DFT results

GGA-PBEsol predicts that La17ScZn18Si18 [P-62m, #189] has a density of 5.85 g/cm³, an energy above competing phases of 20 meV/atom and a states at Fermi level of 0.86 per eV per atom. r²SCAN+rVV10 with HSE06 band edges predicts that a Li-on-Cd substitution (Li(Cd)) in Mg2CdZnSe4 [I-42m, #121] (remark: further charges may be stable) has a unpaired electrons (charge 0) of 1 and a unpaired electrons (charge -1) of 0.00. r²SCAN+rVV10 predicts that NaLaCdBr6 [P-31c, #163] has a mean electron effective mass of 0.89 m_e. r²SCAN gives KAuO2 [Pmmm, #47] a strongest infrared line of 538 cm-1, a strongest infrared line's intensity of 1274 km/mol, a total infrared intensity of 1704 km/mol and a highest polar longitudinal frequency of 676 cm-1. HSE06 predicts that Y2MgHfO6 [P21/c, #14] has a computed least direct gap of 6.70 eV, a computed band gap with spin-orbit coupling of 6.40 eV and a computed least direct gap with spin-orbit coupling of 6.68 eV. r²SCAN predicts that CaRh2Ga2 [P4/nmm] has a field gradient Vzz (Ca) of -0.10 ×10²¹ V/m², a field gradient's asymmetry (Ca) of 0.00, a quadrupole coupling size (Ca) of 0.099 MHz and a highest NQR line (Ca) of 0.021 MHz. r²SCAN predicts that Sr2Ni5B4 [C2/m, #12] has an elastic constant (C44) of 58.7 GPa, an elastic constant (C55) of 49.0 GPa, an elastic constant (C66) of 93.1 GPa, an elastic constant (C15) of 27.1 GPa, an elastic constant (C25) of -10.1 GPa and an elastic constant (C35) of 8.9 GPa. r²SCAN predicts that Co2AgSn4 [R-3m] has a nearest neighbours (Co–Sn) of 2.59 Å and a nearest neighbours (Co–Ag) of 2.71 Å. r²SCAN predicts that BaAgZn3 [Fmm2, #42] has a bulk modulus of 49 GPa. r²SCAN+rVV10 predicts that Ag2SnSe2S [Cmc21] has an electron mass (along c) of 0.063 m_e, an electron mass (along b) of 0.084 m_e and an electron mass (along a) of 0.12 m_e. r²SCAN predicts that TaMnPt2 [Pmmm, #47] has a volume of 15 Å³/atom. r²SCAN predicts that HgCrO4 [Cmcm] has a shear modulus of 7.4 GPa, a Young's modulus of 21.1 GPa, a Poisson ratio of 0.43, a density of 5.84 g/cm³, a hydrostatic bulk modulus of 43.9 GPa and a universal anisotropy index of 13. In experiments on HgCrO4 (monoclinic), the density is 6.06 g/cm³ (298 K).